Computed values

formula & space group & method & result \\
\hline
Rb2ReBr5F & I4mm & r2SCAN+rVV10 & in-plane (ab) electron effective mass 6.5 m_e \\
Mn4 Nb2 O9 & P$\bar{3}$c1 & r2SCAN+U & in-plane (ab) electron effective mass 2.2 m_e; effective mass of electrons along the crystallographic c axis 1.6 m_e \\
Cs3 Cu3 P2 & R$\bar{3}$m & r2SCAN+rVV10 & in-plane (ab) electron effective mass 0.50 m_e; effective mass of electrons along the crystallographic c axis 0.56 m_e \\
K2NaErCl6 & P21/c & r2SCAN+rVV10 & electron mass parallel to the b-axis 6.0 m_e; effective mass of electrons at an angle of 16° to the crystallographic c axis 11 m_e; effective electron mass at 16° to the a* axis 20 m_e \\
C$_{12}$H$_{13}$Br$_{2}$N$_{3}$Pd & P$\bar{1}$ & r2SCAN+rVV10 & electron mass parallel to the b-axis 1.2 m_e \\
F4 K2 O1 Te1 & Cmcm & DFT-r2SCAN & electron effective mass along the a axis 1.5 m_e; electron mass parallel to the b-axis 1.7 m_e; effective mass of electrons along the crystallographic c axis 3.0 m_e \\
Dy2 Er1 N4 Sm1 & P2/m & DFT-r2SCAN & electron mass parallel to the b-axis 0.17 m_e; effective mass of electrons in the plane perpendicular to that direction 0.18 m_e \\
LaAgSn2Te4 & P2/m & r2SCAN+rVV10 & electron effective mass perpendicular to the ab plane 0.17 m_e; electron effective mass along the a axis 0.35 m_e; electron mass parallel to the b-axis 0.38 m_e \\
As2 Cl1 O10 Tb5 & C2/m & DFT-r2SCAN & conduction-band effective mass at 5° from the normal to the (001) plane 0.88 m_e; electron mass parallel to the b-axis 1.3 m_e; conduction-band effective mass at 5° from the a axis 4.5 m_e \\
Ba3 S8 Ta2 & R$\bar{3}$m & r2SCAN+rVV10 & in-plane (ab) electron effective mass 1.2 m_e; effective mass of electrons along the crystallographic c axis 1.1 m_e \\
La1 O6 Rh1 Te1 & P$\bar{3}$1c & DFT-r2SCAN & in-plane (ab) electron effective mass 3.2 m_e; effective mass of electrons along the crystallographic c axis 5.9 m_e \\
Fr2 Te5 & C2/m & r2SCAN+rVV10 & effective electron mass at 17° to the a* axis 0.12 m_e; effective mass of electrons at an angle of 17° to the crystallographic c axis 1.9 m_e; electron mass parallel to the b-axis 4.1 m_e \\
Ba3 O8 Ti3 & P$\bar{1}$ & r2SCAN+U & electron effective mass m$_{e}$* (40° off the b-axis) 0.69 m_e; electron effective mass at 41° from the normal to the ac plane 1.2 m_e; effective electron mass at 35° to the a* axis 7.3 m_e \\
K$_{2}$Cu(SO$_{4}$)$_{2}$·6H$_{2}$O & P2$_{1}$/c & DFT-r2SCAN & electron effective mass along the a axis 45 m_e \\
Bi1 Br1 Mn1 S2 & C2/m & DFT-r2SCAN & electron mass parallel to the b-axis 0.23 m_e; conduction-band effective mass at 4° from the normal to the (001) plane 0.74 m_e; conduction-band effective mass at 4° from the a axis 3.0 m_e \\
Hg1 Li2 Se4 Sn1 & I$\bar{4}$2m & r2SCAN+rVV10 & in-plane (ab) electron effective mass 0.16 m_e; effective mass of electrons along the crystallographic c axis 0.21 m_e \\
Br4 I2 Zr3 & P3m1 & r2SCAN+rVV10 & in-plane (ab) electron effective mass 0.65 m_e; effective mass of electrons along the crystallographic c axis 0.82 m_e \\
Ca2 Mn1 N4 Tc1 & Pmmn & DFT-r2SCAN & electron mass parallel to the b-axis 0.67 m_e; electron effective mass along the a axis 0.83 m_e; effective mass of electrons along the crystallographic c axis 1.2 m_e \\
I6 Mg2 Mn1 & P$\bar{3}$1m & r2SCAN+U+rVV10 & in-plane (ab) electron effective mass 0.87 m_e; effective mass of electrons along the crystallographic c axis 12 m_e \\
Ag2 Al1 In1 O4 & P$\bar{3}$m1 & DFT-r2SCAN & in-plane (ab) electron effective mass 0.47 m_e; effective mass of electrons along the crystallographic c axis 0.30 m_e \\
B1 Ba3 P1 S7 & Pnma & r2SCAN+rVV10 & electron mass parallel to the b-axis 0.51 m_e; effective mass of electrons along the crystallographic c axis 1.4 m_e; electron effective mass along the a axis 2.0 m_e \\
C8H16LiNO & P-1 & r2SCAN+rVV10 & electron effective mass m$_{e}$* (6° off the b-axis) 1.3 m_e; electron m* at 11° relative to [101] 1.9 m_e; electron m* at 11° relative to [10$\bar{1}$] 14 m_e \\
C$_{8}$H$_{4}$BrN$_{2}$OTl & P2$_{1}$/c & r2SCAN+rVV10 & electron mass parallel to the b-axis 1.8 m_e; conduction-band effective mass at 2° from the a axis 18 m_e \\
C1 Er1 N2 O2 Tm1 & P3m1 & DFT-r2SCAN & in-plane (ab) electron effective mass 0.57 m_e; effective mass of electrons along the crystallographic c axis 1.2 m_e \\
Cs1 La1 Mn1 Te3 & Cmcm & r2SCAN+rVV10 & effective mass of electrons along the crystallographic c axis 1.9 m_e; electron effective mass along the a axis 2.5 m_e; electron mass parallel to the b-axis 12 m_e \\
Ba1 O6 Sc2 Sr2 & I4/mmm & DFT-r2SCAN & in-plane (ab) electron effective mass 0.72 m_e \\
Cu$_{2}$C$_{3}$N$_{3}$H$_{3}$I$_{2}$ & Cmc2$_{1}$ & DFT-r2SCAN & electron mass parallel to the b-axis 1.9 m_e; effective mass of electrons along the crystallographic c axis 4.4 m_e; electron effective mass along the a axis 13 m_e \\
Am1 Br3 K1 & Cmcm & r2SCAN+rVV10 & electron effective mass along the a axis 0.27 m_e; electron mass parallel to the b-axis 0.97 m_e; effective mass of electrons along the crystallographic c axis 1.6 m_e \\
SrYGa & Pnma & DFT-r2SCAN & electron mass parallel to the b-axis 0.17 m_e; effective mass of electrons along the crystallographic c axis 0.52 m_e; electron effective mass along the a axis 0.71 m_e \\
In2 Se5 & C2/m & r2SCAN+rVV10 & electron mass parallel to the b-axis 0.14 m_e; effective mass of electrons at an angle of 17° to the crystallographic c axis 0.33 m_e; effective electron mass at 17° to the a* axis 0.43 m_e \\
F1 Se1 & P1 & r2SCAN+rVV10 & electron m* at 19° relative to [110] 0.48 m_e; electron effective mass m$_{e}$* (20° off the b-axis) 0.93 m_e \\
K2 La2 Pa1 S6 & C2/m & r2SCAN+rVV10 & effective electron mass at 13° to the a* axis 2.7 m_e; electron mass parallel to the b-axis 3.1 m_e; effective mass of electrons at an angle of 13° to the crystallographic c axis 4.7 m_e \\